Simulation summary

Ti2CoRhAs2 (Pm, no. 6) / DFT-r2SCAN / m*_DOS (electrons): 3.8 m0 / 300 K effective density of conduction-band states NC: 1.9e+20 cm^-3 / E_CB2 − E_CB1: 0.11 eV / effective mass (holes): 1.2 m0 / hole DOS effective mass: 1.7 m0 / hole effective density of states (Nv) at 300 K: 5.5e+19 cm^-3
K3ErY2Se6 (C2/m, no. 12) / r2SCAN+rVV10 / m*_DOS (electrons): 1.4 m0 / 300 K effective density of conduction-band states NC: 4.1e+19 cm^-3 / E_CB2 − E_CB1: 0.37 eV / effective mass (holes): 0.70 m0 / hole DOS effective mass: 1.4 m0 / hole effective density of states (Nv) at 300 K: 4e+19 cm^-3
C17H15BrOS (P2_1, no. 4) / r2SCAN+rVV10 / m*_DOS (electrons): 11 m0 / 300 K effective density of conduction-band states NC: 8.6e+20 cm^-3 / E_CB2 − E_CB1: 0.00 eV / effective mass (holes): 8.6 m0 / hole DOS effective mass: 7.4 m0 / hole effective density of states (Nv) at 300 K: 5e+20 cm^-3
Ba3In2Sb4 (Pnnm, no. 58) / r2SCAN+rVV10 / m*_DOS (electrons): 0.11 m0 / 300 K effective density of conduction-band states NC: 9.2e+17 cm^-3 / E_CB2 − E_CB1: 0.12 eV / effective mass (holes): 0.33 m0 / hole DOS effective mass: 0.56 m0 / hole effective density of states (Nv) at 300 K: 1.1e+19 cm^-3